Computed values

tetragonal ErRu2Sn (I4/mmm)
functional: DFT (r2SCAN)
unit-cell volume: 139.0 Å³
number of formula units Z: 2

B2 ScPt (Pm-3m)
functional: DFT-PBE
conventional cell volume: 36.06 Å³
number of atoms in the cell: 2

LiAlS2 (P41212)
functional: hybrid DFT (HSE06)
unit cell volume: 328.8 Å³
number of formula units Z: 4
volume per atom: 20.55 Å³

cubic BaThS6 (Pm-3)
functional: DFT (r2SCAN)
conventional cell volume (8 atoms): 179.6 Å³

tetragonal CsGa4As3S2 (P-4m2)
functional: r²SCAN+rVV10
volume of the unit cell: 240.0 Å³
number of atoms in the cell: 10
volume per atom: 24.00 Å³

monoclinic Ba3Sr3Ir3Al2Ga (Cm)
functional: SG4
unit-cell volume (Z = 2): 810.4 Å³
volume per atom: 33.77 Å³

A15 Zr3Au (Pm-3n)
functional: vdW-DF-cx
volume of the conventional unit cell: 163.2 Å³
number of atoms in the cell: 8

orthorhombic V3BO6 (Pnma)
functional: r²SCAN+U+rVV10
unit cell volume: 383.2 Å³
number of formula units Z: 4

cubic TaNi6Be (Fm-3m)
functional: DFT (r2SCAN)
conventional cell volume (32 atoms): 353.3 Å³
volume per atom: 11.04 Å³

tetragonal SiTe2 (silicon ditelluride) (I-42d)
functional: revPBE
conventional cell volume (Z = 4): 452.6 Å³

tetragonal Cs2AgI (P4/mmm)
functional: hybrid DFT (HSE06)
unit-cell volume (Z = 1): 198.0 Å³

L12 FePt3
functional: SevenNet-0 (machine-learned potential)
remark: not the ground state
cell volume: 58.50 Å³
number of formula units Z: 1

rhombohedral Sn2HfSiO6 (R3)
functional: r²SCAN+rVV10
volume of the unit cell (hexagonal axes, 30 atoms): 453.4 Å³

monoclinic ScSb3Se4TeS (Pm)
functional: MACE-MPA-0+D3(BJ) (machine-learned potential)
unit cell volume (Z = 1): 259.7 Å³
volume per atom: 25.97 Å³

tetragonal YScZr6Cu4 (I4mm)
functional: MACE-MPA-0 (machine-learned potential)
cell volume (Z = 2): 484.3 Å³

hexagonal Ti (titanium) (P6/mmm)
functional: SevenNet-l3i5 (machine-learned potential)
unit-cell volume: 51.04 Å³
number of atoms in the cell: 3
volume per atom: 17.01 Å³